Simulation summary

Crystal, Symmetry, Case, Functional, Result
La5ZnSn3, #193, -, DFT-r2SCAN, calculated Eg (with SOC) 0.00 eV
Tl3Cr2NpSe6, #12, -, r²SCAN+rVV10, calculated Eg (with SOC) 0.00 eV
CaHf2Ni9, R-3m, -, DFT-r2SCAN, calculated Eg (with SOC) 0.00 eV
Mg0.375Zn0.625Se, #186, random mixed crystal, DFT-HSE06, calculated Eg (with SOC) 2.77 eV; calculated band-gap bowing 0.31 eV
Ba3Ta4O12, Im-3m, -, DFT-HSE06, calculated Eg (with SOC) 0.00 eV
YPt2Ge2, #12, -, DFT-r2SCAN, calculated Eg (with SOC) 0.00 eV